With GGA-PBEsol, we obtain for dhcp Au a unit cell volume (4 atoms) of 68.02 Å³.
With r²SCAN, we obtain for Co3S8Ta2 (space group Pbam, #55) a unit cell volume of 489.1 Å³ and a number of atoms in the cell of 26.
With PBE+D3(BJ), we obtain for Ga4TeSe3 (space group Cm) a unit cell volume of 830.3 Å³, a number of atoms in the cell of 32 and a volume per atom of 25.95 Å³.
Calculations on HfN6Ta3 (space group P2_1/m, #11) with r²SCAN yield a unit cell volume (Z = 2) of 217.6 Å³.
With r²SCAN, we obtain for BeK4MnS4 (space group P4_2/mmc, #131) a unit cell volume (Z = 2) of 504.2 Å³ and a volume per atom of 25.21 Å³.
With HSE, we obtain for Ba2Lu2Hf2O9 (space group P3) a unit cell volume (Z = 4) of 856.8 Å³.
Calculations on Pd3Pt12Zn (space group P4/mmm) with r²SCAN yield a unit cell volume (Z = 1) of 241.0 Å³.
Calculations on zinc-blende BP (space group F-43m) with PBE+D4 yield a unit cell volume of 91.24 Å³ and a number of formula units Z of 4.
Calculations on Li4H16AsP3C4O12 (space group P1, #1) with rVV10 (remark: doubtful: the cell isn't fully relaxed) yield a unit cell volume (40 atoms) of 403.1 Å³.
With r2SCAN+U, we obtain for CaMnNaO4 (space group Cmcm, #63) a unit cell volume of 380.5 Å³ and a number of atoms in the cell of 28.
With GGA-PBEsol, we obtain for GeO4Ti (space group Cmmm, #65) a unit cell volume of 119.1 Å³ and a number of formula units Z of 2.
With r²SCAN, we obtain for TaNiH (space group Cmc21) a unit cell volume of 125.0 Å³, a number of atoms in the cell of 12 and a volume per atom of 10.42 Å³.
Calculations on AlGa5Sb6 (space group P3m1, #156) with PET-OMat-S (machine-learned potential) yield a unit cell volume (12 atoms) of 360.9 Å³.
With GGA-PBEsol, we obtain for Ca3N3Ta (space group Cmcm, #63) a unit cell volume (28 atoms) of 469.2 Å³ and a volume per atom of 16.76 Å³.
With HSE, we obtain for AsCu2LiSe4 (space group I-4, #82) a unit cell volume of 354.1 Å³ and a number of atoms in the cell of 16.
Calculations on Ba3NiSr (space group Pm-3m, #221) with r²SCAN yield a unit cell volume of 249.2 Å³, a number of atoms in the cell of 5 and a volume per atom of 49.85 Å³.
With PET-OMAD-S (machine-learned potential), we obtain for BaO8Sr3 (space group Fmmm, #69) a unit cell volume of 747.2 Å³ and a number of formula units Z of 4.
With GGA-PBE, we obtain for C2Mo3P (space group R32, #155) a unit cell volume (hexagonal axes) of 213.4 Å³ and a number of atoms in the cell of 18.
Calculations on α-Ge3N4 with r²SCAN yield a unit cell volume of 347.2 Å³ and a number of formula units Z of 4.
With r²SCAN, we obtain for Ba2Fe2OS2F2 (space group I4/mmm) a unit cell volume of 324.0 Å³, a number of formula units Z of 2 and a volume per atom of 18.00 Å³.
With PET-OMat-S (machine-learned potential), we obtain for GaNi2Zr3 (space group P4/mmm, #123) a unit cell volume of 103.7 Å³, a number of atoms in the cell of 6 and a volume per atom of 17.28 Å³.
With PET-OMat-S (machine-learned potential), we obtain for MoRuP (space group P-62m) a unit cell volume (Z = 3) of 123.4 Å³.
With r²SCAN, we obtain for Sc2FeAl (space group P4/mmm) a unit cell volume (Z = 1) of 72.40 Å³.
Calculations on Co2FeMnNi8 (space group Fmm2, #42) with HSE (remark: doubtful: the cell isn't fully relaxed) yield a unit cell volume (48 atoms) of 560.4 Å³.
With r2SCAN+rVV10, we obtain for CsIn2Sb2 (space group I4/mmm) a unit cell volume of 368.7 Å³ and a number of formula units Z of 2.
With GGA-PBEsol, we obtain for Ag3TeSe3F (space group R3m) a unit cell volume (hexagonal axes) of 619.1 Å³ and a number of formula units Z of 3.
Calculations on CoO6RaTe (space group C2, #5) with r2SCAN+U yield a unit cell volume of 268.9 Å³, a number of formula units Z of 2 and a volume per atom of 14.94 Å³.
Calculations on Se2Sn (space group R-3m, #166) with r2SCAN+D3(BJ) yield a unit cell volume (hexagonal axes) of 240.6 Å³, a number of formula units Z of 3 and a volume per atom of 26.73 Å³.
With r2SCAN+D3(BJ), we obtain for HfSe6TiZr (space group Cm, #8) a unit cell volume of 435.9 Å³, a number of atoms in the cell of 18 and a volume per atom of 24.22 Å³.
Calculations on AsMnO4 (space group P2_1/c, #14) with r2SCAN+U yield a unit cell volume of 289.0 Å³, a number of formula units Z of 4 and a volume per atom of 12.04 Å³.
With EAM (force field), we obtain for MoAu5 (space group Cmmm) (remark: not the ground state) a unit cell volume of 205.6 Å³ and a number of atoms in the cell of 12.
Calculations on AgTlInAlF6 (space group F-43m) with HISS yield a unit cell volume (Z = 4) of 623.1 Å³.